DFT results

| Crystal | Symmetry | Method | Remark | Result |
|---|---|---|---|---|
| Ga5Sb3As2 | C2, #5 | r²SCAN | - | unit-cell volume (20 atoms) 525.8 Å³ |
| LuHf2NbO8 | Cmm2, #35 | MACE-MPA-0 (machine-learned potential) | - | unit-cell volume (24 atoms) 309.5 Å³ |
| Ni3Ag3Sn2 | R3m | LDA | - | unit-cell volume (hexagonal axes) 355.2 Å³; number of formula units Z 3; volume per atom 14.80 Å³ |
| FeGa | Pm-3m | r²SCAN | - | unit-cell volume 25.30 Å³; number of atoms in the cell 2; volume per atom 12.65 Å³ |
| HfZrBr5Cl | Cm, #8 | HSE06+D3(BJ) | - | unit-cell volume (16 atoms) 460.9 Å³ |
| K4CdAsP | R3m, #160 | r²SCAN | - | unit-cell volume (hexagonal axes) 782.3 Å³; number of formula units Z 3; volume per atom 37.25 Å³ |
| C4H6O2S2 | P-1 | r²SCAN+D3(BJ) | - | unit-cell volume (Z = 2) 292.8 Å³ |
| Sn2CuTe2F2 | P-4m2, #115 | SevenNet-l3i5 (machine-learned potential) | - | unit-cell volume (Z = 1) 154.8 Å³ |
| layered perovskite K2SrTa2O7 | - | PBE | - | unit-cell volume 355.0 Å³; number of atoms in the cell 24 |
| In2Po5 | C2/m, #12 | HSE06+D3 | - | unit-cell volume 522.2 Å³; number of atoms in the cell 14 |
| TiHfAu | P-3m1, #164 | PET-OMAD-S (machine-learned potential) | - | unit-cell volume 106.0 Å³; number of atoms in the cell 6; volume per atom 17.66 Å³ |
| Zr3Co3ZnHg2 | Amm2 | HSE06 | doubtful | unit-cell volume (18 atoms) 316.8 Å³ |
| RbK2OCl | P4/mbm, #127 | r²SCAN | - | unit-cell volume (10 atoms) 279.0 Å³; volume per atom 27.90 Å³ |
| C4Cl4S3 | P-1, #2 | r²SCAN+D3(BJ) | - | unit-cell volume 456.1 Å³; number of formula units Z 2 |
| Mo2B9P13 | R3m, #160 | r²SCAN | - | unit-cell volume (hexagonal axes, Z = 3) 921.6 Å³ |
| Zn5S2SeTe2 | I-4m2, #119 | r²SCAN | - | unit-cell volume 471.8 Å³; number of formula units Z 2; volume per atom 23.59 Å³ |
| GaScO3 | R3c | MACE-MPA-0+D3(BJ) (machine-learned potential) | - | unit-cell volume (hexagonal axes, Z = 6) 322.0 Å³; volume per atom 10.73 Å³ |
| GaAl2As3 | I-4m2, #119 | PBEsol | - | unit-cell volume 274.2 Å³; number of formula units Z 2 |
| Ga2AsSb | P3m1, #156 | r²SCAN | - | unit-cell volume 103.4 Å³; number of formula units Z 1 |
| CaCdNb4O12 | C2/m, #12 | MACE-MPA-0 (machine-learned potential) | - | unit-cell volume 493.9 Å³; number of atoms in the cell 36 |
| Ag2Al2SeS3 | C2, #5 | r²SCAN+rVV10 | - | unit-cell volume 347.7 Å³; number of atoms in the cell 16 |
| Co3PdNi4 | C2/m, #12 | PBEsol | - | unit-cell volume 175.4 Å³; number of formula units Z 2 |
| Ca3SnO | P63/mmc, #194 | HSE06 | - | unit-cell volume (Z = 2) 233.1 Å³ |
| NH4Cu2Mg2Cl7 | Pc, #7 | r²SCAN | - | unit-cell volume 597.4 Å³; number of atoms in the cell 32 |
| Hf3Zr3AlSn | R-3, #148 | SevenNet-l3i5 (machine-learned potential) | - | unit-cell volume (hexagonal axes, 48 atoms) 1020 Å³ |
| Tl2PbHfSe4 | C2/c, #15 | r²SCAN+rVV10 | - | unit-cell volume 894.7 Å³; number of atoms in the cell 32 |
| VMnGe | Pnma | r²SCAN | - | unit-cell volume (12 atoms) 171.0 Å³ |
| Ca4Ni4AlCd | Pmmm, #47 | PBEsol | - | unit-cell volume (Z = 1) 195.8 Å³ |
| CsYHgSe3 | Cmcm, #63 | PBE | - | unit-cell volume 786.7 Å³; number of atoms in the cell 24 |
| Pd2Ni3GeSi3 | Amm2, #38 | PBEsol | - | unit-cell volume (18 atoms) 230.2 Å³; volume per atom 12.79 Å³ |
| TiMoS3Se | R3m, #160 | GFN1-xTB (tight binding) | doubtful: it relaxed to a cell whose proportions differ from the given one's by over 8% | unit-cell volume (hexagonal axes, Z = 3) 322.5 Å³ |
| La2NiAlO6 | P4/mmm | CHGNet 0.3.0 (machine-learned potential) | - | unit-cell volume (10 atoms) 113.5 Å³ |